First-principles data

[r2SCAN+rVV10] BiSbAs2 (R3m): density of states within about 0.2 eV of the Fermi energy = 0.161 states/eV per atom, mean Fermi speed = 5.203 10⁵ m/s
[HSE] IrPdSi2 (Pmc2_1): density of states within about 0.2 eV of the Fermi energy = 0.140 states/eV per atom
[SG4] Ru2CO (I4_1/amd): density of states within about 0.2 eV of the Fermi energy = 0.937 states/eV per atom
[WC] Ti4NiRh (P4/mmm), -3% biaxial strain in the (001) plane, other dimensions held (remark: doubtful: the average over energy may be far from the value at the Fermi level itself, and can even change the other way): density of states within about 0.2 eV of the Fermi energy = 0.653 states/eV per atom
[LDA+U] TbRh2Ge2 (I4/mmm): density of states within about 0.2 eV of the Fermi energy = 0.478 states/eV per atom, spin polarization P close to the Fermi level = 4.22 %, largest single-site spin moment (m_max) = 5.962 Bohr magnetons [measured: ordered moment = 9.4 μB (for Tb)]
[r²SCAN] B8 AlP, pressurized to 4 GPa: density of states within about 0.2 eV of the Fermi energy = 0.117 states/eV per atom
[GGA-PBEsol] Ti5Ga (Cmmm): density of states within about 0.2 eV of the Fermi energy = 1.247 states/eV per atom, GH = 47.45 GPa, E_VRH = 126.0 GPa, Hill-averaged Poisson ratio = 0.328, longitudinal wave speed cL in a polycrystal = 5.896 km s⁻¹, aggregate shear-wave velocity VS = 2.983 km s⁻¹
[r²SCAN] V5Cu (Cmmm): density of states within about 0.2 eV of the Fermi energy = 1.114 states/eV per atom
[N12] Fe3CoS6 (R-3): density of states within about 0.2 eV of the Fermi energy = 0.959 states/eV per atom, spin polarization P close to the Fermi level = -52.32 %, largest single-site spin moment (m_max) = 0.645 Bohr magnetons
[SG4] V3Mo2Rh (P4/mmm), in the Ta3Mo2Rh lattice: density of states within about 0.2 eV of the Fermi energy = 0.974 states/eV per atom
[MS-PBEl] 1T-MnSe2 (P-3m1), +1.5% (0001) biaxial strain: density of states within about 0.2 eV of the Fermi energy = 0.234 states/eV per atom, mean Fermi speed = 4.388 10⁵ m/s, spin polarization P close to the Fermi level = 79.38 %, largest single-site spin moment (m_max) = 3.328 Bohr magnetons [measured: unstrained MnSe2 (cubic, Pa-3): ordered moment = 5 μB (for Mn, 4.2 K)]
[WC] Ti4Si3Ge (Cmmm): density of states within about 0.2 eV of the Fermi energy = 0.581 states/eV per atom